formula & functional & surface ionization energy [eV] \\
\hline
CdSnP2 chalcopyrite(1 1 0) slab & r2SCAN+rVV10 & 5.5 \\